Calculated properties

Task: estimate the DFT (PBEsol) result for cubic PuAl3.
Answer: unit-cell volume (4 atoms) 74.48 Å³ and volume per atom 18.62 Å³

Task: estimate the SCAN result for ordered Hf0.5Ti0.5O2 [P-4m2, no. 115].
Answer: cell volume (6 atoms) 62.02 Å³

Task: estimate the optB88-vdW result for PtPd3Ge2Si2 [Pm, no. 6].
Answer: unit cell volume 129.2 Å³ and number of formula units Z 1

Task: estimate the HSE06+D3(BJ) result for Nb5Se2 [I4/mmm, no. 139].
Answer: cell volume 239.9 Å³ and number of atoms in the cell 14

Task: estimate the DFT (PBE) result for ordered Ta0.5Nb0.5N [P-6m2, no. 187].
Answer: unit cell volume (4 atoms) 43.81 Å³ and volume per atom 10.95 Å³

Task: estimate the SevenNet-0 (machine-learned potential) result for WNi3Mg2 [P4/mmm, no. 123] (remark: doubtful: it relaxed to a cell whose proportions differ from the given one's by over 8%).
Answer: unit-cell volume 84.83 Å³, number of atoms in the cell 6 and volume per atom 14.14 Å³

Q: What does r2SCAN meta-GGA give for antiperovskite La3AlN [Pm-3m]?
A: The conventional cell volume (Z = 1) is 132.8 Å³.

Task: estimate the vdW-DF result for Ba2LaSbO6 [R-3].
Answer: cell volume V (hexagonal axes, Z = 3) 522.4 Å³ and volume per atom 17.41 Å³

Task: estimate the DFT (PBEsol) result for Mg2Si [P4/nmm, no. 129].
Answer: cell volume 118.3 Å³ and number of formula units Z 2

Task: estimate the r2SCAN+D4 result for BiHg3Se4Cl [P63mc].
Answer: unit cell volume (18 atoms) 503.5 Å³

Q: What does PET-MAD-S 1.6 (machine-learned potential) give for ordered Cd0.5Hg0.5S [P3m1, no. 156]?
A: The unit-cell volume is 103.1 Å³, the number of atoms in the cell is 4 and the volume per atom is 25.77 Å³.

Task: estimate the DFT (PBEsol) result for CdMgTe2 [R3m, no. 160].
Answer: volume of the unit cell (hexagonal axes) 405.5 Å³ and number of formula units Z 3

Task: estimate the r2SCAN meta-GGA result for Au2TeS [Cm, no. 8].
Answer: unit cell volume 207.4 Å³ and number of formula units Z 2

Q: What does r2SCAN meta-GGA give for CuPd2F6 [Pbca, no. 61]?
A: The unit-cell volume is 427.3 Å³ and the number of formula units Z is 4.

Q: What does LDA+SOC give for BaSr3O4 [Pm-3m, no. 221]?
A: The cell volume V is 138.4 Å³, the number of formula units Z is 1 and the volume per atom is 17.30 Å³.

Task: estimate the r2SCAN+SOC result for Y2Pd6Sb3 [P-62m, no. 189].
Answer: volume of the unit cell 226.1 Å³ and number of formula units Z 1

Task: estimate the r2SCAN+rVV10 result for CuMgInTe3 [I-42d, no. 122].
Answer: cell volume V 1487 Å³ and number of atoms in the cell 48

Q: What does DFT (PBEsol) give for YScAu2Cd2 [P4/mmm, no. 123]?
A: The unit-cell volume (Z = 1) is 121.6 Å³.

Task: estimate the r2SCAN meta-GGA result for hexagonal close-packed Al.
Answer: cell volume 32.06 Å³ and number of atoms in the cell 2

Task: estimate the r2SCAN meta-GGA result for MgAu8Ga2 [P-1, no. 2].
Answer: volume of the unit cell 193.9 Å³ and number of atoms in the cell 11

Task: estimate the r2SCAN+rVV10 result for CsSmMnSe3 [Cmcm, no. 63].
Answer: unit cell volume (Z = 4) 744.7 Å³

Task: estimate the vdW-DF3-opt2 result for chalcostibite CuSbS2 [Pnma].
Answer: unit-cell volume 331.8 Å³ and number of formula units Z 4

Q: What does r2SCAN+rVV10 give for Cu15Mg8Ge8TaTe32 [I-4, no. 82]?
A: The unit cell volume (128 atoms) is 3640 Å³.

Task: estimate the r2SCAN meta-GGA result for Ti5Ta4N7 [R-3m].
Answer: volume of the conventional unit cell (hexagonal axes) 525.1 Å³ and number of atoms in the cell 48

Task: estimate the r2SCAN meta-GGA result for Sc4AuGa3 [P4/mmm].
Answer: conventional cell volume (8 atoms) 151.1 Å³ and volume per atom 18.89 Å³

Task: estimate the r2SCAN meta-GGA result for defect pyrochlore NaSbO3.
Answer: cell volume 1080 Å³ and number of atoms in the cell 80

Task: estimate the r2SCAN meta-GGA result for BaPtMnGa [Cm].
Answer: unit-cell volume 199.3 Å³ and number of formula units Z 2

Q: What does mBEEF give for MgSnO3 [Cmcm]?
A: The volume of the unit cell is 217.2 Å³ and the number of atoms in the cell is 20.

Q: What does rVV10 give for Zr4P2Se3S [Pm, no. 6]?
A: The volume of the unit cell is 225.1 Å³ and the number of formula units Z is 1.

Task: estimate the r2SCAN meta-GGA result for Ag4CuIn5 [P3m1, no. 156].
Answer: volume of the unit cell (Z = 1) 202.9 Å³

Task: estimate the r2SCAN meta-GGA result for LaYbZn2 [Fm-3m, no. 225].
Answer: volume of the conventional unit cell 395.0 Å³ and number of atoms in the cell 16

Q: What does DFT (PBEsol) give for MgCu2Zn2O5 [R3m, no. 160]?
A: The unit-cell volume (hexagonal axes) is 345.4 Å³ and the number of atoms in the cell is 30.